{"compound": "SrCa5Se6", "space_group": "C2/m, #12", "method": "v2-sregTM", "hole effective mass (harmonic mean over directions) [m_e]": 0.438}
{"compound": "Mg14CdZnO16", "space_group": "P4/mmm", "method": "HSE", "calculated electronic band gap [eV]": 4.56}
{"compound": "PdO2F2", "space_group": "P-1", "system": "at 0.5 GPa", "method": "SevenNet-0+D3(BJ) (machine-learned potential)", "atomic volume [Å³/atom]": 12.2}
{"compound": "GeSi2O6", "space_group": "C2/c, #15", "method": "r²SCAN", "second-order elastic constant C46 [GPa]": 20.5}
{"compound": "In3Ga4As2Sb5", "space_group": "P1, #1", "system": "sulfur at the arsenic position (next to 3 Ga and 1 In), site fraction 1/4", "method": "PET-OMat-S (machine-learned potential)", "substitutional energy [eV]": -0.13}
{"compound": "cubic GeTe(100) with a RhTe(10-10) overlayer", "method": "r²SCAN+rVV10", "minimum interfacial distance [Å]": 2.47, "interface dipole [eV]": 0.18}
{"compound": "Cd2TeS", "space_group": "I-42d", "system": "holes", "method": "HSE06 + SOC", "maximum PF/τ at 300 K [×10¹⁰ W/(m K² s)]": 6.1, "maximum PF/τ at 600 K [×10¹⁰ W/(m K² s)]": 19, "maximum PF/τ at 900 K [×10¹⁰ W/(m K² s)]": 31}
{"compound": "Li2NiP2", "space_group": "P4/mbm, #127", "method": "r²SCAN", "R at λ = 450 nm [%]": 37, "R at λ = 550 nm [%]": 29, "R at λ = 633 nm [%]": 26, "R at λ = 650 nm [%]": 26}
{"compound": "TmIr3B2", "space_group": "P6/mmm, #191", "method": "r²SCAN + SOC", "remark": "The undoped crystal's own electrons and holes change the coefficient by 10 μV/K or more up to 10²¹ per cm³ at 300 K, up to 10²¹ at 600 K and up to 10²¹ at 900 K, and the second set's often at heavier doping and lower temperature too. Those values, of which some even have their sign reversed, hang on the overlap, and on giving electrons and holes the same relaxation time. r2SCAN can close a real gap. In the DFT code and without spin-orbit coupling, HSE06 gives these bands no gap", "intrinsic carrier concentration ni at T = 300 K [cm⁻³]": 2.5e+21, "intrinsic carrier concentration ni at T = 600 K [cm⁻³]": 2.6e+21, "intrinsic carrier concentration ni at T = 900 K [cm⁻³]": 2.8e+21}
{"compound": "Co3SnO8", "space_group": "P6_3mc, #186", "method": "r²SCAN+U", "slope of Eg versus pressure [meV/GPa]": -9.8, "calculated band gap volume deformation potential [eV]": 1.47, "calculated rate of change of the minimum vertical gap with the natural logarithm of volume [eV]": 1.52, "volume dependence of the magnetic moment, ∂ln m/∂ln V": 0.81, "B [GPa]": 150}
{"compound": "Na3Sr2SbO6", "space_group": "Fddd, #70", "method": "PBE0", "optical dielectric constant": 3.00, "lowest Γ-point optical vibrational wavenumber [cm^-1]": 66, "maximum zone-center phonon frequency with LO-TO splitting [cm^-1]": 600}
{"compound": "film of Al3Sc(111) on RuO2(110)", "method": "r²SCAN+rVV10", "remark": "this method failed its lab check", "work of interfacial separation per unit area [J/m^2]": 3.98, "W_adh (upper limit 2 × metal surface energy) [J/m^2]": 3.00, "contact angle (CA) [°]": 0}
{"compound": "AgIrF5", "space_group": "C2/c", "method": "r²SCAN", "Pugh's ductility index (B/G)": 2.33, "longitudinal acoustic velocity [km/s]": 2.87, "transverse elastic wave velocity vt [km/s]": 1.50, "average sound speed v_avg [km/s]": 1.68, "Debye temperature [K]": 199, "minimal lattice thermal conductivity (k_min) [W m⁻¹ K⁻¹]": 0.52}
{"compound": "olivine-type NaEuGeO4", "method": "r²SCAN and HSE06", "optical dielectric constant": 3.06, "ionic contribution to the dielectric constant": 6.15, "refractive index (RI)": 1.75, "Δn": 0.057, "below-bandgap Fresnel reflectance": 0.074, "electronic polarisability [Å³ per formula unit]": 9.76}
{"compound": "CaLaAlO4", "space_group": "I4mm, #107", "method": "r²SCAN", "CBM effective mass [m_e]": 0.68}
{"compound": "ScInN2", "space_group": "P3m1", "method": "GGA-PBEsol", "static εr": 13.1}
{"compound": "Y2HfNiCu2Al3", "space_group": "Amm2, #38", "method": "r²SCAN+rVV10", "atomic volume [Å³/atom]": 17.6}
{"compound": "Mg2TiTaWN5", "space_group": "P63mc", "method": "r²SCAN", "atomic volume [Å³/atom]": 9.9}
{"compound": "Sc6CdTe2", "space_group": "Pnma, #62", "method": "GGA-PBEsol", "ρ [g/cm³]": 5.08, "E_hull (compound itself excluded from the hull) [meV per atom]": 27, "electronic density of states at the Fermi level N(EF) [per eV per atom]": 1.09}
{"compound": "KRhHF6", "space_group": "P1, #1", "method": "r²SCAN shifted to the HSE06 gap", "n at 589 nm along the indicatrix axis 44° from the crystallographic c axis": 1.58, "n (λ = 589 nm, E at 48° to b)": 1.68, "n at 589 nm along the indicatrix axis 46° from the crystallographic c axis": 1.76}
{"compound": "Li3Cu4F12", "space_group": "Im-3, #204", "method": "r²SCAN", "on-site magnetic moment m_Cu [μ_B]": 0.92, "on-site magnetic moment m_F [μ_B]": 0.11}
{"compound": "CdSb2S4", "space_group": "R-3m, #166", "method": "rSCAN", "hole effective mass (harmonic mean over directions) [m_e]": 1.247}
{"compound": "Sc6AuAs2Se3", "space_group": "C2/m, #12", "method": "r²SCAN", "imaginary dielectric function ε2 (interband only) at 0.5 eV": 49, "imaginary dielectric function ε2 (interband only) at 0.75 eV": 32, "imaginary dielectric function ε2 (interband only) at 1 eV": 22, "imaginary dielectric function ε2 (interband only) at 1.25 eV": 15, "imaginary dielectric function ε2 (interband only) at 1.5 eV": 9.9, "imaginary dielectric function ε2 (interband only) at 2 eV": 6.6}
{"compound": "Ag2Cu7", "space_group": "Immm, #71", "method": "GGA-PBEsol", "density of states within about 0.2 eV of the Fermi energy [states/eV per atom]": 0.274, "modulus of rigidity (Hill average) [GPa]": 36.53, "VRH-averaged elastic modulus E [GPa]": 101.3, "polycrystalline Poisson's ratio ν (Hill average)": 0.387, "longitudinal wave speed cL in a polycrystal [km/s]": 4.524, "S-wave velocity of the polycrystalline material [km/s]": 1.943}